DFT results

crystal, space group, functional, electronic density of states near the Fermi level (within about 0.2 eV) [states/eV per atom]
Ba3 Ca1 N2 O1, P4/mmm, OFR2, 0.703